{"formula": "CdPtO4H2 (100)", "sg": "#12", "xc": "r2SCAN+rVV10", "surface ionization energy [eV]": 4.9}
{"formula": "AlRbP2S7", "sg": "#5", "xc": "r2SCAN+rVV10", "field gradient Vzz (Rb) [×10²¹ V/m²]": 3.75, "field gradient's asymmetry (Rb)": 0.46, "quadrupole coupling size (Rb) [MHz]": 12.1, "highest NQR line (Rb) [MHz]": 6.25, "field gradient Vzz (Al) [×10²¹ V/m²]": -0.72, "field gradient's asymmetry (Al)": 0.28}
{"formula": "MoW2S4Te2", "sg": "#8", "case": "under uniaxial strain of +1% in the [010] direction", "xc": "r2SCAN+D3(BJ)", "hole mass (harmonic mean over directions) [m_e]": 0.814, "energy relative to the unstrained cell [meV/atom]": 1.120, "uniaxial stress, positive in tension [GPa]": 1.822}
{"formula": "BiCrO4F", "sg": "C2/m", "xc": "r²SCAN", "highest polar longitudinal frequency [cm-1]": 1043}